When monoclinic FeCo2Pd6 (space group C2/m, No. 12) is calculated with r2SCAN meta-GGA, the bulk modulus is 176 GPa. When C6H7N5O4S (space group P-1) is calculated with r2SCAN+rVV10, the bulk modulus is 22 GPa. We ran GGA-PBEsol on cubic Au3AsSe4 (space group P-43m, No. 215) and found that its bulk modulus is 70 GPa. When hexagonal TiRuSi (space group P-62m, No. 189) is calculated with GGA-PBEsol, the bulk modulus is 216 GPa. We ran GGA-PBEsol on cubic V4Fe3W (space group Im-3m, No. 229) and found that its bulk modulus is 234 GPa. When monoclinic La7RhPt4 (space group Cm, No. 8) is calculated with r2SCAN meta-GGA, the bulk modulus is 58 GPa. When rhombohedral BaPd12Si6 (space group R-3m, No. 166) is calculated with r2SCAN meta-GGA, the bulk modulus is 117 GPa. We ran MACE-MPA-0 (machine-learned potential) on tetragonal HfZr2NbO8 (space group I4/mmm, No. 139) and found that its bulk modulus is 245 GPa. We ran PET-OMAD-S (machine-learned potential) on tetragonal RuPdAl2 (space group P4/mmm, No. 123) and found that its bulk modulus is 183 GPa. We ran GGA-PBEsol on tetragonal ZrVCu2Ge4 (space group P4mm, No. 99) and found that its bulk modulus is 138 GPa. We ran r2SCAN meta-GGA on trigonal Ti6ON (space group P-31c, No. 163) and found that its bulk modulus is 165 GPa. We ran r2SCAN meta-GGA on SrCa(O2)2 (space group C2) and found that its bulk modulus is 86 GPa. We ran r2SCAN meta-GGA on cubic PtS2 (platinum disulphide) (space group Fd-3m, No. 227) and found that its bulk modulus is 60 GPa. When Cu3MnSe2S2 (space group Cmm2) is calculated with r2SCAN meta-GGA, the bulk modulus is 40 GPa. When Ba3PdAu2Al9 (space group P4/nmm) is calculated with r2SCAN meta-GGA, the bulk modulus is 66 GPa. When orthorhombic Ca3Pt2Zn (space group Pnma, No. 62) is calculated with r2SCAN meta-GGA, the bulk modulus is 51 GPa. When tetragonal MnPd6Cu (space group P4/mmm, No. 123) is calculated with r2SCAN meta-GGA, the bulk modulus is 169 GPa. When cubic AgIn31P32 (space group P-43m, No. 215) is calculated with r2SCAN+rVV10, the bulk modulus is 70 GPa. When orthorhombic Sb2S2Se (space group Pnnm, No. 58) is calculated with PET-OMAD-S+D3(BJ) (machine-learned potential), the bulk modulus is 44 GPa. We ran r2SCAN meta-GGA on monoclinic Ta2N3F (space group P21, No. 4) and found that its bulk modulus is 236 GPa. We ran MACE-MPA-0 (machine-learned potential) on monoclinic CoInRu4 (space group Pm, No. 6) and found that its bulk modulus is 218 GPa. When cubic Nb3Cr3N (space group Fd-3m, No. 227) is calculated with GGA-PBEsol, the bulk modulus is 262 GPa. When tetragonal Mg5IrAg4 (space group P4/mmm, No. 123) is calculated with r2SCAN meta-GGA, the bulk modulus is 81 GPa. When Hf4WN4 (space group I4/m) is calculated with r2SCAN meta-GGA, the bulk modulus is 269 GPa. When tetragonal TiV2O6 (space group P42/mnm, No. 136) is calculated with r2SCAN+U, the bulk modulus is 254 GPa. When CsCl-type CaPd (space group Pm-3m) is calculated with r2SCAN meta-GGA, the bulk modulus is 61 GPa. When triclinic C14H17ClN2 (space group P-1, No. 2) is calculated with r2SCAN+rVV10, the bulk modulus is 14 GPa. We ran PET-MAD-S 1.6 (machine-learned potential) on orthorhombic Ca2La2IrRu3Sn4 (space group Fmm2, No. 42) and found that its bulk modulus is 61 GPa. Measurements on YbS (Fm-3m) find a bulk modulus of 72 GPa. We ran r2SCAN+rVV10 on rock-salt YbS (space group Fm-3m) and found that its bulk modulus is 72 GPa. We ran r2SCAN meta-GGA on cubic Ag3Sn2Ge3P6 (space group I-43m, No. 217) and found that its bulk modulus is 70 GPa. When BaCa2Pd (space group Cmcm) is calculated with r2SCAN meta-GGA, the bulk modulus is 20 GPa. When hexagonal SrRh6Sb3As (space group P-6m2, No. 187) is calculated with r2SCAN meta-GGA, the bulk modulus is 160 GPa.